Calculated properties

Formula & Symmetry & Functional & Remark & Excess enthalpy over a mechanical mixture of Fm$\bar{3}$m Li$_{2}$S and Fm$\bar{3}$m Li$_{2}$Te [meV per atom] \\
\hline
cubic Li$_{8}$Te$_{3}$S & Pm$\bar{3}$m, #221 & DFT (LDA) & doubtful: it includes the strain energy of another functional's geometry & 27.41 \\